At the r2SCAN level, FeNi$_{2}$PtN (P4/mmm) shows an energy above hull of 30 meV/atom, a cohesive energy of 5.05 eV/atom, a states at Fermi level of 0.51 per eV per atom, an unenhanced Sommerfeld coefficient of 5.95 mJ/(mol K²), a density of 11.52 g/cm³ and a formation energy with spin-orbit coupling of -0.157 eV/atom.
According to r2SCAN, YCo$_{6}$Si$_{6}$ (P6/mmm) has an energy above hull of 168 meV/atom, a cohesive energy of 5.07 eV/atom, a states at Fermi level of 0.28 per eV per atom, an unenhanced Sommerfeld coefficient of 8.7 mJ/(mol K²) and a density of 6.45 g/cm³.